Computed values

r2SCAN+U run on Li4Fe3MoO8 [R-3m] finished: net magnetization = 0.00 T, energy of the lowest non-ferromagnetic order relative to the ferromagnetic state = -95 meV per magnetic atom